Calculations on tetragonal AgRuSc2 (#123) with DFT-r2SCAN yield a bulk modulus of 107 GPa. Calculations on monoclinic Ga2Ag2SeSTe2 (#5) with DFT-r2SCAN yield a theoretical smallest direct gap of 1.014 eV. Calculations on monoclinic Ti11MgO20 (#6) with r2SCAN+U yield a volume of 11.7 Å³ per atom. Calculations on monoclinic ZnLi2GeSe4 (#7) with DFT-r2SCAN yield an electron effective mass of 0.84 electron masses.